{"formula": "TiNb2Ir", "sg": "P42/mmc", "xc": "DFT-r2SCAN", "states at Fermi level with spin-orbit coupling [per eV per atom]": 0.55, "cohesive energy with spin-orbit coupling [eV/atom]": 6.50}
{"formula": "Bi4GeTe7", "sg": "P-3m1", "case": "holes", "xc": "r2SCAN+SOC", "remark": "The undoped crystal's own electrons and holes change the coefficient by 10 μV/K or more up to 10¹⁹ per cm³ at 300 K, up to 10²⁰ at 600 K and up to 10²⁰ at 900 K, and the second set's often at heavier doping and lower temperature too. Those values hang on the gap, and on giving electrons and holes the same relaxation time. r2SCAN can close a real gap. HSE06 gives these bands a gap of 0.01 eV", "Seebeck coefficient at 300 K (doping 1e+18 per cm³) [μV/K]": 50, "Seebeck coefficient at 300 K (doping 1e+19 per cm³) [μV/K]": 196, "Seebeck coefficient at 300 K (doping 1e+20 per cm³) [μV/K]": 123}
{"formula": "EuPdSi3", "sg": "I4mm", "xc": "DFT-r2SCAN", "quadrupole coupling size (Pd) [MHz]": 33.2, "highest NQR line (Pd) [MHz]": 9.95}
{"formula": "K4PbF6", "sg": "R-3c", "case": "electrons", "xc": "r2SCAN+SOC", "remark": "The electrons are so heavy that they may hop rather than move in bands, which the calculation assumes", "Seebeck coefficient at 300 K (doping 1e+18 per cm³) [μV/K]": -787, "Seebeck coefficient at 300 K (doping 1e+19 per cm³) [μV/K]": -588, "Seebeck coefficient at 300 K (doping 1e+20 per cm³) [μV/K]": -390, "Seebeck coefficient at 300 K (doping 1e+21 per cm³) [μV/K]": -187}
{"formula": "C12H28N12O2", "sg": "P-1", "xc": "r2SCAN+rVV10", "mean electron effective mass [m_e]": 21.00}
{"formula": "Ag2HgPbSe2Te2", "sg": "Fmm2", "xc": "PET-OMAD-S (machine-learned potential)", "formation energy [eV/atom]": -0.1}
{"formula": "La4IrGe3", "sg": "Pmm2", "xc": "DFT-r2SCAN", "remark": "metallic, and in good metals electrons carry most of the heat", "bulk over shear modulus": 2.91, "longitudinal sound speed [km/s]": 3.68, "transverse sound speed [km/s]": 1.79, "mean sound speed [km/s]": 2.01, "Debye temperature [K]": 201, "minimum lattice thermal conductivity [W/(m K)]": 0.46}
{"formula": "ordered Mg0.5Zn0.5O", "sg": "P3m1", "xc": "DFT-r2SCAN", "mean longitudinal polar phonon [meV]": 77}
{"formula": "FrLiHgSe2", "sg": "I-4m2", "case": "(100)-oriented surface, film thickness 6.6 Å", "xc": "DFT-HSE06", "theoretical band gap [eV]": 1.8}
{"formula": "Sr2ErCu2GaO7", "sg": "Ima2", "xc": "DFT-r2SCAN", "bulk over shear modulus": 1.88, "longitudinal sound speed [km/s]": 5.62, "transverse sound speed [km/s]": 3.14, "mean sound speed [km/s]": 3.49, "Debye temperature [K]": 445, "minimum lattice thermal conductivity [W/(m K)]": 1.2}
{"formula": "Zr3Cu4Ge4", "sg": "Immm", "xc": "DFT-r2SCAN", "resistivity times mean free path along worst axis [×10⁻¹⁶ Ω m²]": 22.4}
{"formula": "TiWAl10", "sg": "P312", "case": "+1.5% biaxial strain in the (0001) plane", "xc": "DFT-PBEsol", "density of states within about 0.4 eV of the Fermi level [states/eV per atom]": 0.507, "spin polarisation near the Fermi level [%]": -3.61, "energy relative to the unstrained cell [meV/atom]": 5.002, "mean in-plane stress, positive in tension [GPa]": 3.189}
{"formula": "Li2TiOsO6", "sg": "R3", "xc": "DFT-r2SCAN", "largest spin moment within a sphere [μB]": 0.75}
{"formula": "interface between amorphous ZrN0.52O1.22 and SiGe", "xc": "DFT-r2SCAN", "remark": "a learned potential made the glass; this method failed its lab check", "insulator density [g/cm³]": 5.437, "insulator's optical permittivity": 5.655}
{"formula": "Er3AlC", "sg": "Pm-3m", "xc": "DFT-HSE06", "undoped conductivity over relaxation time (300 K) [×10¹⁸ per Ω m s]": 22, "undoped conductivity over relaxation time (600 K) [×10¹⁸ per Ω m s]": 24, "undoped conductivity over relaxation time (900 K) [×10¹⁸ per Ω m s]": 28}
{"formula": "BaSrAs2", "sg": "Cm", "xc": "r2SCAN+rVV10", "elastic constant (C46) [GPa]": -5.3}
{"formula": "β-AgVO3", "sg": "Cm", "case": "electrons", "xc": "r2SCAN+SOC", "Seebeck coefficient at 300 K (doping 1e+18 per cm³) [μV/K]": -700, "Seebeck coefficient at 300 K (doping 1e+19 per cm³) [μV/K]": -502, "Seebeck coefficient at 300 K (doping 1e+20 per cm³) [μV/K]": -305, "Seebeck coefficient at 300 K (doping 1e+21 per cm³) [μV/K]": -130}
{"formula": "C8H8BF2LiN2O4", "sg": "P21/m", "case": "electrons", "xc": "HSE06+SOC", "remark": "The electrons are so heavy that they may hop rather than move in bands, which the calculation assumes", "Seebeck coefficient at 600 K (doping 1e+18 per cm³) [μV/K]": -765, "Seebeck coefficient at 600 K (doping 1e+19 per cm³) [μV/K]": -567, "Seebeck coefficient at 600 K (doping 1e+20 per cm³) [μV/K]": -368, "Seebeck coefficient at 600 K (doping 1e+21 per cm³) [μV/K]": -159}
{"formula": "Zr5Ge3", "sg": "P63/mcm", "xc": "DFT-r2SCAN", "shear modulus [GPa]": 80, "Young's modulus [GPa]": 199}
{"formula": "ordered In2.5Ga0.5F4", "sg": "I-4", "case": "holes", "xc": "HSE06+SOC", "Seebeck coefficient at 600 K (doping 1e+18 per cm³) [μV/K]": 817, "Seebeck coefficient at 600 K (doping 1e+19 per cm³) [μV/K]": 618, "Seebeck coefficient at 600 K (doping 1e+20 per cm³) [μV/K]": 420, "Seebeck coefficient at 600 K (doping 1e+21 per cm³) [μV/K]": 222}
{"formula": "Tl2GaGe2Si2BO12", "sg": "I-4", "case": "temperature: 300", "xc": "Boltzmann equation in r2SCAN", "mean lattice thermal conductivity at 300 K by the Boltzmann equation in r2SCAN [W/(m K)]": 0.87, "lattice thermal conductivity in its worst direction at 300 K by the Boltzmann equation in r2SCAN [W/(m K)]": 0.84, "ratio of the best direction's lattice thermal conductivity to the worst's at 300 K by the Boltzmann equation in r2SCAN": 1.10, "mean width of the phonons, as a share of their frequency, in r2SCAN at 300 K [%]": 4.9, "share of the lattice thermal conductivity that is tunnelling between modes in r2SCAN at 300 K [%]": 75}
{"formula": "Li3Sr2TaN4", "sg": "Pnnm", "xc": "DFT-r2SCAN", "elastic constant (C11) [GPa]": 182, "elastic constant (C12) [GPa]": 52.3, "elastic constant (C13) [GPa]": 68.1, "elastic constant (C22) [GPa]": 172, "elastic constant (C23) [GPa]": 46.1, "elastic constant (C33) [GPa]": 153}
{"formula": "MgRu2Si2", "sg": "I4/mmm", "xc": "DFT-r2SCAN", "electrons per atom (filled shells, Ru 4d)": 7.7, "band centre from the Fermi level (filled shells, Ru 4d) [eV]": -2.38, "electrons per atom (filled shells, Si 3p)": 2.9, "band centre from the Fermi level (filled shells, Si 3p) [eV]": -3.71}
{"formula": "TbTiTaN4", "sg": "P21/c", "xc": "DFT-r2SCAN", "formation energy [eV/atom]": -1.6}